CaY2O4 in Fd-3m by DFT (r2SCAN) => O rms vibrational amplitude per axis at 0 K 5.5 pm, O rms vibrational amplitude per axis at 300 K 7.8 pm, Ca rms vibrational amplitude per axis at 0 K 4.7 pm, Ca rms vibrational amplitude per axis at 300 K 7.9 pm, Y rms vibrational amplitude per axis at 0 K 3.5 pm, Y rms vibrational amplitude per axis at 300 K 6.9 pm